MoCu [R-3m, rhombohedral]; optB88-vdW (remark: doubtful: it includes the strain energy of another functional's geometry); total-energy difference E − E_Pmma: 101.0 meV/atom